Compound & Space group & Theory & Remark & Result \\
\hline
La₃Th₅ & No. 229 & r²SCAN+rVV10 & - & volume of the unit cell 1035 Å³; number of atoms in the cell 32; volume per atom 32.34 Å³ \\
Cl₃RbV & No. 194 & MACE-MPA-0 (machine-learned potential) & not the ground state & volume of the unit cell 266.6 Å³; number of atoms in the cell 10; volume per atom 26.66 Å³ \\
GaGeLa & No. 187 & GGA-PBE & - & volume of the unit cell (Z = 1) 70.86 Å³ \\
SnZn₂ & No. 225 & HSE & - & volume of the unit cell 263.7 Å³; number of formula units Z 4; volume per atom 21.97 Å³ \\
BaSSrTe & No. 160 & rVV10 & - & volume of the unit cell (hexagonal axes) 424.0 Å³; number of atoms in the cell 12 \\
WOF4 & P-1 & GGA-PBEsol & it relaxed far from the starting structure & volume of the unit cell 450.7 Å³; number of formula units Z 4 \\
eta-CFe₂ & - & OFR2 & - & volume of the unit cell (Z = 2) 55.80 Å³; volume per atom 9.300 Å³ \\
CuInTe₄Zr & No. 8 & r²SCAN+rVV10 & - & volume of the unit cell (Z = 22) 4638 Å³ \\